Computed values

tetragonal perovskite lead(II) titanate
functional: DFT (PBEsol)
remark: doubtful: it relaxed to a cell whose proportions differ from the given one's by over 8%
volume of the unit cell: 63.54 Å³
number of formula units Z: 1

triclinic C3H3N7O3 (P-1)
functional: r2SCAN+D3(BJ)
conventional cell volume: 341.1 Å³
number of atoms in the cell: 32